DFT results

Calculations on tetragonal In3Co28La18 in I4/mmm with r²SCAN yield a shear modulus of 22.9 GPa, a Young's modulus of 62.0 GPa, a Poisson ratio of 0.35, a density of 7.42 g/cm³, a hydrostatic bulk modulus of 70.9 GPa and a universal anisotropy index of 0.44.
With r²SCAN, we obtain for trigonal WAlLaO6 in P312 a mean electron mass of 1.40 electron masses.
Calculations on Ti4PS5 in C2/m with r²SCAN yield an interband ε2 (0.5 eV) of 19, an interband ε2 (0.75 eV) of 19, an interband ε2 (1 eV) of 17, an interband ε2 (1.25 eV) of 13, an interband ε2 (1.5 eV) of 12 and an interband ε2 (2 eV) of 9.5.
With HSE06, we obtain for Te on Al's site in amorphous AlN (remark: this method missed its lab check in oxides; a learned potential made the glass) a standard deviation over sites of the vertical level above valence band (charge +2 to +1) of 0.34 eV and a standard deviation over sites of the vertical level above valence band (charge 0 to +1) of 0.54 eV.
With r²SCAN, we obtain for LaSc3S4 in Pm-3m (+1.5% biaxial strain in the (001) plane) a lowest optical phonon at the zone centre (negative if imaginary) of 90.63 cm⁻¹.
Calculations on orthorhombic Hf4Ge2Si4SbTe in Amm2 with r²SCAN+rVV10 yield a volume of 18.4 Å³ per atom.
Calculations on orthorhombic FeZrSi2 in Cmce with r²SCAN yield an electrons per atom (filled shells, Zr 4d) of 3.3, a band centre from the Fermi level (filled shells, Zr 4d) of -2.76 eV, an electrons per atom (filled shells, Fe 3d) of 6.9, a band centre from the Fermi level (filled shells, Fe 3d) of -2.50 eV, an electrons per atom (filled shells, Si 3p) of 2.9 and a band centre from the Fermi level (filled shells, Si 3p) of -3.98 eV.
Calculations on Y2RhIrGa2 in Pmc21 with r²SCAN yield an interband ε2 (3 eV) of 13 and an interband ε2 (5 eV) of 7.8.
Calculations on holes in CsSnSe3 in P-1 with r²SCAN+SOC (remark: The undoped crystal's own electrons and holes change the coefficient by 10 μV/K or more up to 10¹⁸ per cm³ at 900 K, and the second set's often at heavier doping and lower temperature too. Those values hang on the gap, and on giving electrons and holes the same relaxation time. r2SCAN usually makes a gap too narrow. HSE06 gives these bands a gap of 1.89 eV) yield a Seebeck coefficient at 300 K (doping 1e+18 per cm³) of 589 μV/K, a Seebeck coefficient at 300 K (doping 1e+19 per cm³) of 392 μV/K, a Seebeck coefficient at 300 K (doping 1e+20 per cm³) of 208 μV/K and a Seebeck coefficient at 300 K (doping 1e+21 per cm³) of 89 μV/K.
Calculations on Cs2RbAlCl6 in Fm-3m with r²SCAN+SOC yield a valence split off energy of 0.065 eV, a valence spin splitting of 0.00 meV, a valence spin splitting coefficient α of 0.00 eV Å, a conduction spin splitting of 0.00 meV and a conduction spin splitting coefficient α of 0.00 eV Å.
Calculations on Ca4Ti4O11 in Pm with r²SCAN+U yield a net moment of 0.00 μB per atom.
With r²SCAN with HSE06 band edges, we obtain for a native Ga interstitial (Ga_i) in inverse spinel Ga2MgO4 in Imma (remark: further charges may be stable) a transition level above valence band (+3/+1) of 3.60 eV and a transition level below conduction band (+3/+1) of 0.95 eV.